{"compound": "silicon(IV) oxide (SiO2)", "space_group": "Cc, monoclinic", "method": "DFT (PBEsol)", "unit-cell volume [Å³]": 372.2, "number of atoms in the cell": 24}
{"compound": "EuPd2As2", "space_group": "P4/mmm, tetragonal", "method": "DFT (PBE)", "unit-cell volume [Å³]": 99.50, "number of formula units Z": 1, "volume per atom [Å³]": 19.90}
{"compound": "Ag2BiAsSe4", "space_group": "Imma, orthorhombic", "method": "SevenNet-l3i5 (machine-learned potential)", "unit-cell volume [Å³]": 756.9, "number of formula units Z": 4}
{"compound": "B4C2SeS", "space_group": "I-4", "method": "LAK", "unit-cell volume [Å³]": 151.5, "number of formula units Z": 2}
{"compound": "CaLa2Te4", "space_group": "I-42d, tetragonal", "method": "r2SCAN+rVV10", "unit-cell volume [Å³]": 896.8, "number of atoms in the cell": 28, "volume per atom [Å³]": 32.03}
{"compound": "InBNAs", "space_group": "R3m, rhombohedral", "method": "DFT (PBEsol)", "unit-cell volume (hexagonal axes) [Å³]": 177.2, "number of formula units Z": 3}
{"compound": "Mn2RhNiAs2", "space_group": "Pm, monoclinic", "method": "DFT (PBE)", "unit-cell volume (Z = 3) [Å³]": 254.0}
{"compound": "Au4PbP10", "space_group": "R3m", "method": "DFT (PBEsol)", "unit-cell volume (hexagonal axes) [Å³]": 908.2, "number of formula units Z": 3, "volume per atom [Å³]": 20.18}